Computed values

formula  space group  case  method  mean Ni 2p3/2 core-level binding energy from core-hole calculations [eV]  site-to-site spread in Ni 2p3/2 binding energy (max − min) [eV]
NiCu₂Zn  P4/mmm, #123  element: Ni  r2SCAN, with a core hole  852.12  0.00